r2SCAN meta-GGA predicts that an Y atom occupying a Zr lattice site adjacent to an Al atom occupying a Hf lattice site (Y_Zr–Al_Hf) in ordered Hf0.5Zr0.5O2 [Pc, No. 7] (alloy with ordered site occupancy) (remark: the host may rearrange around Al_Hf–Y_Zr(0)) has a metastable (0/−) thermodynamic transition level above the valence band edge of 0.66 eV.
r2SCAN meta-GGA predicts that the (10-10) trigonal MnHfSb2 surface [P-3m1, No. 164] (6.9 Å slab) has an average DOS within approximately ±0.2 eV of the Fermi level of 0.452 states/eV per atom, a spin polarization near the Fermi level of 2.49 % and a maximum site-projected spin moment of 3.808 Bohr magnetons.
r2SCAN+rVV10 on a learned potential's paths gives Se migration by the vacancy mechanism in NiCo3Se8 [C2/m] (path: the easiest) an activation energy for migration of 1.43 eV.
r2SCAN meta-GGA predicts that cubic HfFeIrAl [F-43m, No. 216] has a computed min. direct gap of 0.56 eV and a computed band gap with SOC of 0.46 eV.
r2SCAN meta-GGA gives tetragonal ScNb2Al4 [I4/mmm, No. 139] a n(Sc 3d) per atom summed over filled states of 1.8, an occupied Sc 3d band center relative to the Fermi level of -1.38 eV, a n(Nb 4d) per atom summed over filled states of 4.5, an occupied Nb 4d band center relative to the Fermi level of -1.90 eV, a n(Al 3p) per atom summed over filled states of 2.2 and an occupied Al 3p band center relative to the Fermi level of -2.79 eV.
r2SCAN+D3(BJ) gives a Sb atom occupying a Cu lattice site (Sb_Cu) in tetragonal Mg4CuO5 [I4/mmm, No. 139] (1/5 substitution) an average DOS within approximately ±0.4 eV of the Fermi level of 0.076 states/eV per atom, a spin polarization near the Fermi level of -70.77 %, a net magnetic moment of the simulation cell (spin only) of 1 Bohr magnetons and a maximum site-projected spin moment of 0.195 Bohr magnetons.
r2SCAN meta-GGA gives a H interstitial defect adjacent to the Ga vacancy (H_i–V_Ga) in beta-Ga2O3 [C2/m, No. 12] (remark: v_Ga–H_i(+2) can rearrange into a lower defect; the host may rearrange around v_Ga–H_i(+2); v_Ga–H_i can rearrange into a lower defect; v_Ga(+1) can rearrange into a lower defect; the host may rearrange around v_Ga(+1); v_Ga can rearrange into a lower defect) an E_bind for (V_Ga-H_i) (q = +2) from V_Ga (q = +1) + H_i (q = +1) (> 0 is attractive) of 1.22 eV.
r2SCAN meta-GGA predicts that monoclinic CaGe2O5 has a vibrational free energy F_vib at T = 50 K of 75 meV per atom, a vibrational free energy F_vib at T = 100 K of 74 meV per atom, a vibrational free energy F_vib at T = 200 K of 66 meV per atom, a vibrational free energy F_vib at T = 298 K of 52 meV per atom, a vibrational free energy F_vib at T = 600 K of -25 meV per atom and a vibrational free energy F_vib at T = 1000 K of -182 meV per atom.